Computed values

Sc2Rh5AlB2 (P4/mbm) by r2SCAN -> magnetic moment 0.00 μB per formula unit
Y3N2H3 (R-3m) by SCAN -> magnetic moment 0.00 μB per formula unit
CoCu5 (P4/mmm) by r2SCAN (remark: another spin order may be lower) -> magnetic moment 1.81 μB per formula unit
NaScSe2 (R-3m) by HSE06 -> magnetic moment 0.00 μB per formula unit
UAl4 (Imma) by PBE -> magnetic moment 0.00 μB per formula unit
Fe3Zn (P42/mcm) by r2SCAN -> magnetic moment 7.81 μB per formula unit
RaSnO3 (Pm-3m) by r2SCAN+rVV10 -> magnetic moment 0.00 μB per formula unit
half-Heusler MgCuSb (F-43m) by r2SCAN -> magnetic moment 0.00 μB per formula unit
Fe6CoAu2 (Immm) by r2SCAN -> magnetic moment 19.42 μB per formula unit
LiVCl3 (Cmcm) by PBE -> magnetic moment 0.00 μB per formula unit
Sr24Hf3WO32 (P4/mmm) by r2SCAN (remark: the magnetic order is undecided) -> magnetic moment 2.00 μB per formula unit
CaAl2Ge2 (P-3m1) by PBEsol -> magnetic moment 0.00 μB per formula unit
HfVO4 (Cm) by PBEsol+U (remark: another spin order may be lower) -> magnetic moment 1.00 μB per formula unit
CsUO3Cl (P21/m) by r2SCAN+rVV10 -> magnetic moment 0.00 μB per formula unit
tantalum oxyphosphate (TaO(PO4)) (Cc) by B3LYP -> magnetic moment 0.00 μB per formula unit
wurtzite cadmium selenide (P63mc) by r2SCAN -> magnetic moment 0.00 μB per formula unit
TiPdHg2 (P4/mmm) by MS-PBEl (remark: not the ground state) -> magnetic moment 1.91 μB per formula unit
Rb2Cu2ZrS4 (C2/m) by r2SCAN -> magnetic moment 0.00 μB per formula unit
NaVSi2O6 (C2/c) by vdW-DF2 (remark: in its own antiferromagnetic order) -> magnetic moment 0.00 μB per formula unit
CaCrTaO5 (C2/c) by PBE+U -> magnetic moment 0.00 μB per formula unit
ZrTi2AlH (P4/mmm) by r2SCAN -> magnetic moment 0.00 μB per formula unit
SrCo4(TeO3)4Cl2 (C2/c) by r2SCAN+U+rVV10 -> magnetic moment 0.00 μB per formula unit
Ca4LaIr (I4/m) by PBEsol -> magnetic moment 0.00 μB per formula unit
ZrMo2O8 (P-3m1) by r2SCAN+rVV10 -> magnetic moment 0.00 μB per formula unit
PbPuF6 (R-3m) by r2SCAN -> magnetic moment 4.0 μB per formula unit
Eu4STe3 (C2/m) by HSE06 (remark: another spin order may be lower) -> magnetic moment 28.0 μB per formula unit
FePd12Cu6 (R-3) by r2SCAN -> magnetic moment 5.41 μB per formula unit
PtAu2Sn4 (R-3m) by r2SCAN+rVV10 -> magnetic moment 0.00 μB per formula unit
Ca4Ce4Al4Ge3SiO24 (R3) by r2SCAN+U (remark: the magnetic order is undecided) -> magnetic moment 4.0 μB per formula unit
ZrSBr (Pmmn) by PBE -> magnetic moment 0.00 μB per formula unit
TiPtPb (F-43m) by r2SCAN -> magnetic moment 0.00 μB per formula unit
ilmenite sodium niobate by PBEsol -> magnetic moment 0.00 μB per formula unit